HSE06 gives Na5Cl4Br (space group C2/m) a closest atom–atom distance of 2.794 Å.